monoclinic Ag₄ICl₈ (space group C2/m, #12); r2SCAN+rVV10; EFG Vzz (I): -170 ×10²¹ V/m²; EFG asymmetry (I): 0.01; I quadrupolar coupling magnitude: 2831 MHz; I NQR frequency ν_NQR (highest line): 849 MHz
orthorhombic SrCuMn₂Se₄ (space group Cmcm, #63); r²SCAN; average Bader charge of Sr: 1.50 e; average Bader charge of Cu: 0.38 e; average Bader charge of Mn: 1.21 e; average Bader charge of Se: -1.08 e
monoclinic CsCuO₂F₄ (space group C2/m, #12); r2SCAN+rVV10; ΔHf: -1.15 eV atom⁻¹
Ra2BaO3 (space group P-3m1), (10-12) surface; r²SCAN; surface ionization energy: 2.99 eV
orthorhombic In₂SnTeO₈ (space group Cmmm, #65); r²SCAN; ν of the strongest IR band: 438 cm-1; highest infrared intensity among the vibrational modes: 2691 km/mol; total infrared absorption intensity: 8520 km/mol; largest ωLO among the polar modes: 798 cm-1
rhombohedral K₃NaU₃S₈ (space group R3̄m, #166); r2SCAN+rVV10; energy above the hull (EAH): 39 meV atom⁻¹; cohesive energy per atom: 4.82 eV atom⁻¹; volumetric mass density: 4.50 g/cm^3; formation energy E_f calculated with spin–orbit coupling (SOC): -1.718 eV atom⁻¹
orthorhombic Ca₂MgO₃ (space group Immm, #71); r²SCAN; bulk modulus B0: 127 GPa
hexagonal ZrRuGa (space group P6̄2m, #189); r2SCAN+SOC; average volume per atom: 16.5 A^3/atom